* Ho2RhGe2 (space group C2/m): DFT-r2SCAN 5d-projected electron count per Ho site in the occupied bands 2.1, EF-referenced center of mass of the occupied Ho 5d partial DOS -2.55 eV, 4d-projected electron count per Rh site in the occupied bands 8.4, EF-referenced center of mass of the occupied Rh 4d partial DOS -2.66 eV, 4s-projected electron count per Ge site in the occupied bands 1.3, EF-referenced center of mass of the occupied Ge 4s partial DOS -8.99 eV
* L10 NiFe (space group P4/mmm, #123), strained +2.4% in shear between [001] and [100]: DFT-r2SCAN lowest q = 0 optical phonon frequency ν_opt (minus sign if imaginary) 210.8 cm⁻¹
* Pt2HfO6 (space group P-31m, #162): DFT-r2SCAN theoretical energy band gap 2.04 eV
* Cs2PbNp3S8 (space group R3m), 237Np Mössbauer spectrum: r2SCAN+rVV10 Np isomer shift relative to NpAl2 -3 mm/s
* low-temperature germanium disulfide (space group Fdd2, #43): BLYP (remark: it relaxed far from the starting structure) theoretical smallest valence-to-conduction band separation at the same k-point 1.85 eV
* Ca3Cd2In (space group Cmmm, #65): DFT-r2SCAN L* 78, CIELAB a* -2, color parameter b* -3, chroma in the CIE L*a*b* colour space 4
* La2ZnGa10 (space group I4/mmm, #139): DFT-r2SCAN resistivity–mean free path product along the worst axis 81.0 ×10⁻¹⁶ Ω m²
* LiVPO4 (space group Cmcm, #63): r2SCAN+U Li root mean square displacement (1D RMSD) at 298 K 0.120 Å, V root mean square displacement (1D RMSD) at 298 K 0.065 Å, P root mean square displacement (1D RMSD) at 298 K 0.061 Å, O root mean square displacement (1D RMSD) at 298 K 0.079 Å
* RbNaCoO3 (space group C2/c, #15): r2SCAN+U theoretical smallest valence-to-conduction band separation at the same k-point 1.01 eV
* Ti2VO4 (space group Fdd2, #43): r2SCAN+U Curie point Tc 382 K, mean-field transition temperature TMF 736 K, ΘCW -720 K, spin-wave bandwidth 292 meV, spin wave stiffness parameter Dsw 769 meV Å², exchange constant A 4.1 pJ/m
* BaYAgTe3 (space group Cmcm), interstitial H, in the growth that favours it most: r2SCAN+rVV10 with HSE06 band edges (remark: further charges may be stable) defect formation energy of the +1 charge state for EF at the valence band edge 1.33 eV, defect formation energy of the -1 charge state for EF at the valence band edge 2.57 eV
* MgZn2Se3 (space group Cc, #9): DFT-r2SCAN static dielectric constant κ 8.5
* COTe (space group R3m, #160), +2% [11-20] uniaxial strain: HSE06+BSE binding energy of the lowest zero-momentum exciton 2.844 eV, lowest bright exciton energy 3.316 eV
* CuRhSnSe4 (space group Imma): DFT-r2SCAN average volume per atom 21.7 A^3/atom
* TaPd3Au2 (space group Cmmm, #65): DFT-r2SCAN unscreened Drude plasma energy 3.25 eV, lowest unscreened intraband plasma energy over electric-field directions 2.40 eV, position of the lowest plasmon resonance 21.35 eV, solar absorptance of an opaque sample 41 %, daylight transmittance of a 10 nm film 17 %, width of the hyperbolic region 0.00 eV
* NaGdO2 (space group I4_1/amd, #141): DFT-r2SCAN enthalpy of formation -2.95 eV per atom
* Ba2LaAsO6 (space group Fm-3m, #225): DFT-HSE06 theoretical smallest valence-to-conduction band separation at the same k-point 5.70 eV, bandgap calculated with spin–orbit coupling (SOC) 5.65 eV
* Ag2CuGaO4 (space group P2/m, #10): r2SCAN+U average volume per atom 11.8 A^3/atom
* ordered Mg0.5Cd0.5Sc (space group P4/mmm, #123), using the MgSc2In cell parameters: DFT-HSE06 (remark: without LO-TO splitting) highest Γ-point phonon frequency 273 cm⁻¹
* ZrTi2AuN (space group P4/mmm, #123): DFT-r2SCAN real part of the relative permittivity at 633 nm 1.7, ε2 at 633 nm 22
* bismuth niobate (BiNbO4) (space group C2/c, #15), T = 300 K: DFT-r2SCAN frequency at 50% cumulative lattice thermal conductivity for 100 nm grains 115 cm⁻¹, frequency at 90% cumulative lattice thermal conductivity for 100 nm grains 423 cm⁻¹
* crystalline Hf3WC4 on a-HfSiO4: r2SCAN with HSE06 band edges (remark: a learned potential made the glass; doubtful) EF − Ev at the interface 4.48 eV
* potassium plumbate (K2PbO3) (space group P6_3/mcm, #193), T = 600 K: DFT-r2SCAN 100 × F_cubic/F_harmonic at classical thermal displacements 29, percent of heat-carrying phonon scattering due to four-phonon processes 14, coherences' conductivity κC as a percentage of total lattice thermal conductivity 21
* YMgAu4 (space group C2/m, #12): DFT-r2SCAN unscreened Drude plasma energy 5.69 eV, lowest unscreened intraband plasma energy over electric-field directions 5.35 eV, position of the lowest plasmon resonance 10.64 eV, LSPR quality factor −ε′/ε″ (λ = 633 nm) 0.32, solar absorptance of an opaque sample 38 %, daylight transmittance of a 10 nm film 29 %
* TiVO4 (space group C222_1, #20): DFT-HSE06 (remark: doubtful: it includes the strain energy of another functional's geometry) enthalpy of formation -2.89 eV per atom
* Sr2Pt3Ge5 (space group Ibam, #72): DFT-r2SCAN interband ε2 at 3 eV 10, interband ε2 at 5 eV 8.4
* In3Ga4PAs6 (space group R3m, #160): PET-OMat-S (machine-learned potential) elastic stiffness coefficient c44 27.45 GPa, VRH Poisson's ratio 0.264, empirically predicted hardness HV 4.583 GPa, polycrystalline longitudinal sound velocity 4.324 km s⁻¹, S-wave velocity of the polycrystalline material 2.450 km s⁻¹, Debye temperature (elastic) 274.2 K
* YPdF5 (space group P-1, #2): DFT-r2SCAN average volume per atom 16.4 A^3/atom
* La4Ni3Au (space group Pmm2): DFT-r2SCAN ⟨V_Bader⟩(La) 24.1 Å³, ⟨V_Bader⟩(Ni) 22.2 Å³, ⟨V_Bader⟩(Au) 29.5 Å³
* C14H18N12O8Zn (space group P-1, #2): r2SCAN+rVV10 shifted to the HSE06 gap index of refraction at 28° to the a-axis for a wavelength of 589 nm 1.52, index of refraction at 589 nm for light polarized 26° from the c-axis 1.74, refractive index at 589 nm in a direction 31° from the b axis 1.94
* Sr2ZnSe3 (space group Pnma, #62): r2SCAN+SOC hole-band spin splitting 0.00 meV, spin-splitting coefficient αVB 0.00 eV Å, conduction-band spin splitting 0.00 meV, conduction-band spin-splitting coefficient α 0.00 eV Å
* Gd2Mo2C3 (space group C2/m): DFT-r2SCAN principal component of the electric field gradient at the gadolinium site -8.85 ×10²¹ V/m², Gd quadrupolar asymmetry parameter ηQ 0.55, Gd quadrupolar coupling magnitude 272 MHz, position of the highest-frequency peak in the gadolinium NQR spectrum 143 MHz, principal component of the electric field gradient at the molybdenum site -18.4 ×10²¹ V/m², Mo quadrupolar asymmetry parameter ηQ 0.32